monoclinic Na2Ni5CoO12 (sodium nickel cobalt oxide) in No. 10, temperature: 300; r2SCAN+U; four-phonon scattering fraction for heat-carrying modes at 300 K from the Boltzmann transport equation with r2SCAN+U 8.8 %; Λ_50 (r2SCAN+U phonon BTE, 300 K) 19.8 nm
cubic Cu3MoO6 (copper molybdenum oxide) in No. 205, temperature: 300; r2SCAN+U; four-phonon scattering fraction for heat-carrying modes at 300 K from the Boltzmann transport equation with r2SCAN+U 19.7 %; Λ_50 (r2SCAN+U phonon BTE, 300 K) 49.7 nm